formula & space group & case & functional & remark & result & expt. \\
\hline
trigonal ordered ScPt2Ga0.5Al0.5 & P-3m1 & - & r2SCAN & - & volume 17.0 Å³ per atom & - \\
Zr4Fe5Al & P4/mmm & - & r2SCAN & - & volume 15.7 Å³ per atom & - \\
monoclinic Ni(VO)2(PO4)2 & P21/c & - & r2SCAN+U & - & nearest neighbours (P–O) 1.52 Å; nearest neighbours (V–O) 1.66 Å; nearest neighbours (Ni–O) 2.03 Å & - \\
orthorhombic HoFe5P3 & Pnma & - & r2SCAN & - & largest spin moment within a sphere without 4f moments 2.90 μB; mean spin splitting in the top 1 eV of filled states 0.023 eV; mean spin splitting in the bottom 1 eV of empty states 0.015 eV; largest spin polarisation of a current 7 %; best other order less best altermagnet 26 meV per magnetic atom & - \\
Ni5Si3 & P63/mcm & - & r2SCAN & - & volume 11.1 Å³ per atom & - \\
Cmcm ZrSi(111) on C2/c CaAl4O7(110) & - & - & r2SCAN+rVV10 & - & shortest distance across 2.09 Å; interface dipole 0.889 eV & - \\
Ho2Si4CN6 & P21/c & Al on Si's site, site 4e at 0.18 0.23 0.66, in the growth that favours it most & r2SCAN with HSE06 band edges & further charges may be stable & formation energy with Fermi level at valence band top (charge +1) 3.01 eV; formation energy with Fermi level at valence band top (charge 0) 2.71 eV; formation energy with Fermi level at valence band top (charge -1) 3.26 eV & - \\
Fe4Co5 & I4/mmm & - & HSE06 & doubtful: it relaxed to a cell whose proportions differ from the given one's by over 8% & net moment 2.46 μB per atom & - \\
orthorhombic Ga3Al2AsBi4 & Imm2 & lattice parameters set to Ga3Al2AsSb4 values & PBEsol & - & density of states within about 0.2 eV of the Fermi level 0.045 states/eV per atom & - \\
orthorhombic ZrPdSi & Pnma & - & HSE06 + SOC & - & undoped Seebeck coefficient (c, 300 K) -24 μV/K; undoped Seebeck coefficient (c, 600 K) -23 μV/K; undoped Seebeck coefficient (c, 900 K) -30 μV/K & - \\
monoclinic GdCo3O6 & C2/m & - & HSE06 & - & sizes of the largest moments within atomic spheres (Gd) 6.87 μB & - \\
tetragonal Sr6AuZn & I4/mmm & - & r2SCAN & - & shear modulus 11.5 GPa; Young's modulus 28.8 GPa; Poisson ratio 0.25; density 3.99 g/cm³; hydrostatic bulk modulus 19.2 GPa; universal anisotropy index 0.47 & - \\
inverse spinel nickel manganite & P4122 & gap: HSE06, wavelength: 589, thickness: 500 & r2SCAN+U & - & calculated Kane energy of the transition across the least direct gap 0.00 eV & - \\
cubic boron arsenide & F-43m & - & strained cells' stresses (r2SCAN) & - & longitudinal modulus, as AMSET was given it 324 GPa & - \\
K5GaSn2 & P21/m & - & r2SCAN & - & hole mass (along b) 1.5 m_e; hole mass (at 14° from c) 2.1 m_e; hole mass (at 14° from the normal to the bc plane) 3.4 m_e & - \\
orthorhombic Ta6Mn5Ru & Immm & - & r2SCAN & - & states at Fermi level with spin-orbit coupling 0.22 per eV per atom; cohesive energy with spin-orbit coupling 5.81 eV/atom & - \\
Tb(0001) (P63/mmc)/ZnS(10-10) (P63mc) [4H polytype] stack & - & - & r2SCAN+rVV10 with HSE06 band edges & this method failed a lab check: a barrier's change between two metals on one substrate; 4f levels left out & electron barrier 0.47 eV; hole barrier 2.98 eV & - \\
cubic rubidium lead trichloride & - & - & MACE-MPA-0 (machine-learned potential) & - & energy of formation -1.59 eV per atom & - \\
trigonal TiW3Fe8 & P3m1 & - & r2SCAN & - & resistivity times mean free path along worst axis 24.7 ×10⁻¹⁶ Ω m²; spin polarisation of current -35 % & - \\
rock-salt PbSe & Fm-3m & - & r2SCAN+rVV10 & - & shear modulus 30.6 GPa; Young's modulus 77 GPa & shear modulus 25.3 GPa (300 K, from measured sound speeds, ultrasonic pulse-echo), Young's modulus 65.2 GPa (rock salt, ultrasonic sound velocity) \\
LiInSnCl6 & P-31c & - & r2SCAN+rVV10 & - & electrons per atom (filled shells, In 5s) 0.8; band centre from the valence band top (filled shells, In 5s) -7.18 eV; electrons per atom (filled shells, In 5p) 1.4; electrons per atom (filled shells, Sn 5s) 1.9; band centre from the valence band top (filled shells, Sn 5s) -4.53 eV; electrons per atom (filled shells, Sn 5p) 1.2 & - \\
orthorhombic GdYAg2Se4 & Cmm2 & - & r2SCAN & - & hole mass (along c) 0.58 m_e; hole mass (along a) 0.60 m_e; hole mass (along b) 0.63 m_e & - \\
LiAg3HfSe4 & P-43m & - & r2SCAN & - & lowest optical phonon at the zone centre (negative if imaginary) 30.03 cm⁻¹; mean electronic relative permittivity 5.444; long-wavelength refractive index (mean over directions) 2.333; birefringence (extraordinary less ordinary index) 0.000 & - \\
trigonal TaMo2SiC4 & P3m1 & - & PBEsol & - & elastic constant C33 290.8 GPa; elastic constant C44 101.6 GPa; Poisson's ratio (Hill average) 0.356; longitudinal speed of sound in a polycrystal 6.432 km/s; transverse speed of sound in a polycrystal 3.039 km/s; elastic Debye temperature 443.8 K & - \\